Calculated properties

Compound & Symmetry & Theory & Calculated smallest direct gap [eV] \\
\hline
TcOCl2 & C2/m & HSE06 hybrid DFT & 1.29 \\
BaTi4O9 & Pmmn & HSE06 hybrid DFT & 4.68 \\